crystal  space group  case  method  remark  surface energy σ [J/m^2]
Ag2TaSbO6  R-3  (11-23) surface  r2SCAN+rVV10  may be polar  1.47